DFT results

| Compound | Symmetry | Case | Method | Adsorption energy of whole H2 in r2SCAN [eV] |
|---|---|---|---|---|
| monoclinic Cu2RhO5 | C2/c, monoclinic | (10-1) facet | r2SCAN meta-GGA | -0.07 |
| orthorhombic Ca3Al2Si2 | Immm, orthorhombic | (001) facet | r2SCAN meta-GGA | -0.07 |
| monoclinic Bi4Se5S | C2/m, monoclinic | (001) facet | r2SCAN meta-GGA | -0.06 |
| Y2Ru2O7 pyrochlore | - | (110) facet | r2SCAN meta-GGA | -0.47 |